According to HSE06+D3, C6H6N2O5 (P21/c, no. 14) (at 1 GPa) has a distance from nitrogen to the furthest atom in its first coordination sphere of 1.277 Å and a (V − V_0)/V_0 of -5.948 %.